Q: What does r2SCAN+rVV10 give for BaSrCdSbP in No. 36?
A: The average volume of barium atoms by Bader partitioning is 30.7 Å^3, the average volume of strontium atoms by Bader partitioning is 20.2 Å^3, the average volume of cadmium atoms by Bader partitioning is 23.9 Å^3, the average volume of antimony atoms by Bader partitioning is 46.5 Å^3 and the average volume of phosphorus atoms by Bader partitioning is 37.1 Å^3.